Simulation summary

According to r²SCAN+rVV10, hexagonal WC(10-10) grown on TiO<sub>2</sub>(100) (P4<sub>2</sub>/mnm) (remark: this method failed a lab check: work of separation) has a work of separation (WoS) of 0.696 J/m².
According to DFT (r2SCAN), La<sub>2</sub>PtCu<sub>3</sub>Ga<sub>4</sub> [P-4m2] has a width of the hyperbolic frequency range of 0.00 eV and an average interband dielectric loss factor ε″ over the 800–2500 nm band of 38.
According to DFT (r2SCAN), BaMg<sub>2</sub>SbBi [P3m1] has a volume of 33.4 A^3/atom.
At the r²SCAN+rVV10 level, Ca5Ge2Te2 [Cmce] shows a c-axis hole effective mass of 2.5 m0, a hole effective mass along the b axis of 2.9 m0 and a hole effective mass along the a axis of 14 m0.